Computed values

* NiPt<sub>6</sub>Mn<sub>2</sub>(001) (Fmmm), 5.8 Å film: PBEsol+DMFT (remark: not the ground state) largest lasting moment of a d shell in the paramagnet 4.082 μB, largest instantaneous moment of a d shell 4.170 μB
* VTa<sub>2</sub>SiC<sub>4</sub> (P3m1): PBEsol+DMFT largest lasting moment of a d shell in the paramagnet 0.255 μB, largest instantaneous moment of a d shell 1.734 μB, mass enhancement of the quasiparticles 1.113
* RuHf<sub>2</sub>N<sub>3</sub> (I4/mmm): PBEsol+DMFT largest lasting moment of a d shell in the paramagnet 0.109 μB, largest instantaneous moment of a d shell 1.321 μB, mass enhancement of the quasiparticles 1.134
* NiAu3 (P4/mmm), -3% biaxial strain in the (001) plane: PBEsol+DMFT largest lasting moment of a d shell in the paramagnet 0.424 μB, largest instantaneous moment of a d shell 1.020 μB, mass enhancement of the quasiparticles 2.145
* CaCrF6 (Fm-3m): PBEsol+DMFT largest lasting moment of a d shell in the paramagnet 1.955 μB, largest instantaneous moment of a d shell 2.193 μB
* PtNbSi (Pnma): PBEsol+DMFT largest lasting moment of a d shell in the paramagnet 0.125 μB, largest instantaneous moment of a d shell 1.742 μB, mass enhancement of the quasiparticles 1.099
* Hg2CuTi-type CoTi<sub>2</sub>Si, on the lattice of Ti2CoGa: PBEsol+DMFT largest lasting moment of a d shell in the paramagnet 1.287 μB, largest instantaneous moment of a d shell 1.986 μB
* L12 GaFe<sub>3</sub>: PBEsol+DMFT largest lasting moment of a d shell in the paramagnet 1.777 μB, largest instantaneous moment of a d shell 2.324 μB
* CoRu<sub>3</sub>NbTa<sub>3</sub> (Amm2): PBEsol+DMFT largest lasting moment of a d shell in the paramagnet 0.294 μB, largest instantaneous moment of a d shell 1.734 μB, mass enhancement of the quasiparticles 1.200
* BiCuO4 (Cmmm), +1% biaxial strain in the (001) plane, other dimensions held: PBEsol+DMFT largest lasting moment of a d shell in the paramagnet 0.335 μB, largest instantaneous moment of a d shell 0.988 μB, mass enhancement of the quasiparticles 1.529
* Pd<sub>8</sub>Sc (I4/mmm): PBEsol+DMFT largest lasting moment of a d shell in the paramagnet 0.063 μB, largest instantaneous moment of a d shell 0.677 μB, mass enhancement of the quasiparticles 1.112
* CoVBaP<sub>2</sub> (I-4m2): PBEsol+DMFT largest lasting moment of a d shell in the paramagnet 0.661 μB, largest instantaneous moment of a d shell 1.974 μB, mass enhancement of the quasiparticles 1.618
* L12 Ni<sub>3</sub>Cr: PBEsol+DMFT largest lasting moment of a d shell in the paramagnet 2.735 μB, largest instantaneous moment of a d shell 3.223 μB
* Co<sub>3</sub>Ti, (0001) surface slab, about 8 Å thick, with Ta for the outermost Ti: PBEsol+DMFT largest lasting moment of a d shell in the paramagnet 0.537 μB, largest instantaneous moment of a d shell 1.617 μB, mass enhancement of the quasiparticles 1.719